When FeSe$_{16}$TaW$_6$ (Amm2) is calculated with r2SCAN+rVV10, the unit cell volume (48 atoms) is 999.8 Å³ and the volume per atom is 20.83 Å³.
We ran r2SCAN meta-GGA on CdPt$_3$S$_4$ (Pmmm) and found that its cell volume V (8 atoms) is 164.6 Å³.
When AgAu$_3$O$_6$ (P1) is calculated with SevenNet-l3i5 (machine-learned potential), the volume of the conventional unit cell is 139.6 Å³ and the number of formula units Z is 1.
When Cd2GeS4 (I-42m) is calculated with HSE06+D3, the cell volume (14 atoms) is 337.4 Å³ and the volume per atom is 24.10 Å³.